{"compound": "monoclinic Ag4Au2TaNbSe7S", "space_group": "Pm", "method": "DFT (r2SCAN)", "mean electronic dielectric constant ε_∞": 5.720, "orientationally averaged refractive index in the long-wavelength limit": 2.392}
{"compound": "cubic Cs2AgBiBr6", "system": "biaxial ε_∥ = -1.2%, (001) plane", "method": "DFT-PBEsol", "mean electronic dielectric constant ε_∞": 5.548, "orientationally averaged refractive index in the long-wavelength limit": 2.355, "n_e − n_o": -0.045}